Simulation summary

EAM (force field) predicts that TaCu2 in I4/mmm has a lowest Γ-point phonon frequency excluding acoustic modes (imaginary reported as negative) of 133.4 cm-1. rev-vdW-DF2 predicts that BaCaSnBi in Pmmm, #47 has a lowest Γ-point phonon frequency excluding acoustic modes (imaginary reported as negative) of 49.55 cm-1. PBEsol predicts that NbS in P-6m2, #187 has a lowest Γ-point phonon frequency excluding acoustic modes (imaginary reported as negative) of 362.9 cm-1. PET-OMat-S (machine-learned potential) gives YPdP in P63/mmc a lowest Γ-point phonon frequency excluding acoustic modes (imaginary reported as negative) of 57.77 cm-1. EAM (force field) gives Ta4FeCo in I422 a lowest Γ-point phonon frequency excluding acoustic modes (imaginary reported as negative) of 71.09 cm-1. LDA gives rucklidgeite (PbBi2Te4) a lowest Γ-point phonon frequency excluding acoustic modes (imaginary reported as negative) of 33.09 cm-1. PBEsol gives Cu5Ga in Cmmm, #65 a lowest Γ-point phonon frequency excluding acoustic modes (imaginary reported as negative) of 144.7 cm-1. HSE06 gives BeCd3Se2Te2 in Pmm2, #25 (cell parameters taken from BeMg3Se2Te2) a lowest Γ-point phonon frequency excluding acoustic modes (imaginary reported as negative) of 25.35 cm-1. HSE06+D3(BJ) gives C14H16Ag2N6O8 in P-1, #2 (pressure: 4 GPa) a lowest Γ-point phonon frequency excluding acoustic modes (imaginary reported as negative) of 46.00 cm-1. Experiment gives unstrained ZnS (phase not stated) an electronic permittivity of 5.13 (single crystal, square of refractive index extrapolated to long wavelength, prism refraction) and a refractive index of 2.3 (visible spectrum). Experiment gives unstrained ZnS (wurtzite, P63mc) a size of the birefringence of 0.004 (single crystal, at 1400 nm). r2SCAN gives ZnS in P63mc, #186 (+3% equibiaxial strain in (0001)) a lowest Γ-point phonon frequency excluding acoustic modes (imaginary reported as negative) of 18.35 cm-1, an average ε_∞ of 5.446, a mean long-wavelength refractive index of 2.334 and a Δn (n_e − n_o) of -0.044. PET-OMat-S+D3(BJ) (machine-learned potential) gives Sr2SeI2 in P-3m1, #164 a lowest Γ-point phonon frequency excluding acoustic modes (imaginary reported as negative) of 46.67 cm-1. PBEsol predicts that Ca2AlTaO6 in Fm-3m, #225 has a lowest Γ-point phonon frequency excluding acoustic modes (imaginary reported as negative) of -198.4 cm-1, an average ε_∞ of 4.417, a mean long-wavelength refractive index of 2.102 and a Δn (n_e − n_o) of 0.000. r2SCAN predicts that Ag3PS2Te2 in C2, #5 has a lowest Γ-point phonon frequency excluding acoustic modes (imaginary reported as negative) of 31.57 cm-1. LDA gives VIrGe in F-43m, #216 a lowest Γ-point phonon frequency excluding acoustic modes (imaginary reported as negative) of 221.9 cm-1. PBEsol predicts that CaAg4Sb2 in R-3m, #166 has a lowest Γ-point phonon frequency excluding acoustic modes (imaginary reported as negative) of 49.37 cm-1. PBEsol gives HfZr2TiO8 in Pm, #6 a lowest Γ-point phonon frequency excluding acoustic modes (imaginary reported as negative) of 18.33 cm-1, an average ε_∞ of 3.412 and a mean long-wavelength refractive index of 1.847. BEEF-vdW predicts that SrCaPt3Zn in R3m, #160 has a lowest Γ-point phonon frequency excluding acoustic modes (imaginary reported as negative) of 66.08 cm-1. MACE-MPA-0 (machine-learned potential) gives CaB2SiS6 in P1, #1 a lowest Γ-point phonon frequency excluding acoustic modes (imaginary reported as negative) of 64.69 cm-1. PBEsol gives Cr2Tl in I4/mmm a lowest Γ-point phonon frequency excluding acoustic modes (imaginary reported as negative) of 125.3 cm-1. optB88-vdW predicts that Os3As2 in P-3m1, #164 has a lowest Γ-point phonon frequency excluding acoustic modes (imaginary reported as negative) of 79.35 cm-1. r2SCAN gives Sn4Se3Te in R-3m (+0.75% biaxial strain in the (0001) plane) a lowest Γ-point phonon frequency excluding acoustic modes (imaginary reported as negative) of -61.57 cm-1. PBEsol gives MgHgTe2 in P-4m2, #115 (+1% equibiaxial strain in (001)) a lowest Γ-point phonon frequency excluding acoustic modes (imaginary reported as negative) of 30.26 cm-1. r2SCAN gives Cr3N2 in R-3m, #166 a lowest Γ-point phonon frequency excluding acoustic modes (imaginary reported as negative) of 160.6 cm-1. r2SCAN gives Rb2SnTeO6 in R3, #146 (cell parameters taken from K2SnTeO6) a lowest Γ-point phonon frequency excluding acoustic modes (imaginary reported as negative) of 114.4 cm-1, an average ε_∞ of 3.136, a mean long-wavelength refractive index of 1.771 and a Δn (n_e − n_o) of -0.126.